Simulation summary

formula & space group & functional & remark & result \\
\hline
CdMgGe$_2$As$_4$ & I$\bar{4}$ & DFT (r2SCAN) & signs depend on the cell's orientation & SHG coefficient d$_{14}$ 181 pm/V; SHG coefficient d$_{31}$ -3.77 pm/V \\
yttrium silver copper oxide Y$_2$AgCuO$_4$ & P$\bar{6}$m2 & DFT (r2SCAN) & signs depend on the cell's orientation & SHG coefficient d$_{22}$ 1.84 pm/V \\